Calculated properties

crystal & symmetry & functional & volume of the conventional unit cell [Å³] & number of atoms in the cell \\
\hline
SrLa₂ & P3̄m1, No. 164 & DFT-PBEsol & 117.7 & 3 \\